Simulation summary

Within r2SCAN, WFeN2 (space group P6_3/mmc) is found to have a shear modulus of 104 GPa and a Young's modulus of 279 GPa.
Pd2Ga (space group Pnma) was studied in PBE, where its shear modulus equals 43 GPa and its Young's modulus equals 118 GPa.
RbTlBaCr2O8 (space group R3m) was studied in r2SCAN+rVV10, where its shear modulus equals 16.4 GPa and its Young's modulus equals 43.9 GPa.
Zr2B2H3 (space group R-3m) was studied in PBE, where its shear modulus equals 112 GPa and its Young's modulus equals 282 GPa.
Fe2MnCa3O8 (space group Pmn2_1) was studied in r2SCAN, where its shear modulus equals 70 GPa and its Young's modulus equals 183 GPa.
CoNaGeO4 (space group P2_1/m) was studied in r2SCAN, where its shear modulus equals 55 GPa and its Young's modulus equals 141 GPa.
Within r2SCAN+U, WHoSr2O6 (space group C2/m) is found to have a shear modulus of 63 GPa and a Young's modulus of 166 GPa.
orthorhombic SnTi3 was studied in PBE, where its shear modulus equals 41 GPa and its Young's modulus equals 111 GPa.
Sc3NiPd2Ga3 (space group P-62m) was studied in r2SCAN, where its shear modulus equals 36 GPa and its Young's modulus equals 99 GPa.
half-Heusler lithium zinc arsenide was studied in r2SCAN, where its shear modulus equals 36.3 GPa and its Young's modulus equals 91 GPa.
Li4K2Te3 (space group Pnma) was studied in r2SCAN, where its shear modulus equals 11 GPa and its Young's modulus equals 29 GPa.
Within PBE, V2LaB6 (space group Immm) is found to have a shear modulus of 176 GPa and a Young's modulus of 414 GPa.